Within hybrid DFT (HSE06), Si(001)/SiO₂ interface with interstitial Li, graded model (1.69×10¹⁴ per cm²) (remark: energies inside the insulator are largely the cost of charging the slab; a lone dopant may differ; an idealized interface; this method failed its lab check) is found to have an interstitial site energy in the bulk-like region of Si, referenced to the main interfacial site of 1.04 eV and an E_rel of the interface interstitial vs. the main interface site of 0.00 eV. Within hybrid DFT (HSE06), interstitial Li at the GaAs/Ge(001) interface (1.55×10¹⁴ per cm²) is found to have an interstitial site energy in the bulk-like region of Ge, referenced to the main interfacial site of 0.11 eV, an E_rel of the interface interstitial vs. the main interface site of 0.00 eV and an E(interstitial in GaAs bulk) − E(main interface site) of 0.27 eV. Within DFT (r2SCAN), Bi_Si at the 7-fold CoSi₂/Si(001) interface (1.69×10¹⁴ per cm²) (remark: the contact is strongly strained; an idealized interface; this method failed its lab check) is found to have an energy change on moving the impurity from the main interface site to a substitutional site in the silicon interior of 0.52 eV, an energy at the substitutional site in the seventh Si atomic layer relative to the main interface site of 0.39 eV, a site energy when replacing a host atom in the third silicon atomic layer, with the main interface site taken as zero of 0.00 eV, a substitutional impurity energy in the second atomic plane of silicon, referenced to the principal interface site of 0.25 eV, a ΔE vs. main interface site (Si site, atomic layer 1 of Si) of 0.50 eV and an E_rel of the interface interstitial vs. the main interface site of 0.05 eV. Within hybrid DFT (HSE06), Al incorporated on Ga or In sites at the In₀.₅Ga₀.₅P/GaAs(001) heterojunction interface (1.56×10¹⁴ per cm²) is found to have a site energy when replacing gallium in the interior of GaAs, with the main interface site taken as zero of 0.10 eV, an energy difference ΔE for In-site substitution in the first In₀.₅Ga₀.₅P atomic layer, measured from the main interface site of 0.01 eV, an energy difference ΔE for Ga-site substitution in the first In₀.₅Ga₀.₅P atomic layer, measured from the main interface site of 0.00 eV and a site energy when replacing gallium in the interior of In₀.₅Ga₀.₅P, with the main interface site taken as zero of -0.07 eV. gallium replacing silicon at the interface between ZrSi₂(010) and Si(001) (1.69×10¹⁴ per cm²) was studied in hybrid DFT (HSE06) (remark: the contact is strongly strained; a lone dopant may differ; an idealized interface; the same calculation in r2SCAN failed its lab check), where its energy change on moving the impurity from the main interface site to a substitutional site in the silicon interior equals 1.10 eV, its site energy when replacing a host atom in the third silicon atomic layer, with the main interface site taken as zero equals 0.42 eV, its substitutional impurity energy on the silicon site in the second atomic plane of ZrSi₂, referenced to the principal interface site equals 0.00 eV, its energy of the impurity replacing Si in the third atomic layer of ZrSi₂ with respect to the main interface site equals 0.03 eV and its site energy when replacing silicon in the interior of ZrSi₂, with the main interface site taken as zero equals -0.14 eV. Si(001)/PtSi(001) heterointerface with Ga atoms occupying Si sites (0.84×10¹⁴ per cm²) was studied in hybrid DFT (HSE06) (remark: an idealized interface; the same calculation in r2SCAN failed its lab check), where its energy change on moving the impurity from the main interface site to a substitutional site in the silicon interior equals 1.47 eV, its site energy when replacing a host atom in the third silicon atomic layer, with the main interface site taken as zero equals 1.01 eV, its substitutional impurity energy on the silicon site in the second atomic plane of PtSi, referenced to the principal interface site equals 0.00 eV, its impurity energy on the Si sublattice in the fourth atomic plane of PtSi, referenced to the principal interfacial site equals -0.02 eV and its site energy when replacing silicon in the interior of PtSi, with the main interface site taken as zero equals -0.06 eV. F as an interstitial at the interface of In0.5Al0.5As on In0.5Ga0.5As(001) (1.44×10¹⁴ per cm²) was studied in hybrid DFT (HSE06), where its E(interstitial in In₀.₅Ga₀.₅As bulk) − E(main interface site) equals 0.74 eV, its E_rel of the interface interstitial vs. the main interface site equals 0.00 eV and its E(interstitial in In₀.₅Al₀.₅As bulk) − E(main interface site) equals 0.05 eV. Ni as an interstitial at the interface of SiO2 on Si(001), rough model (1.69×10¹⁴ per cm²) was studied in hybrid DFT (HSE06) (remark: energies inside the insulator are largely the cost of charging the slab; an idealized interface; this method failed its lab check), where its interstitial site energy in the bulk-like region of Si, referenced to the main interfacial site equals 0.05 eV and its E_rel of the interface interstitial vs. the main interface site equals 0.00 eV.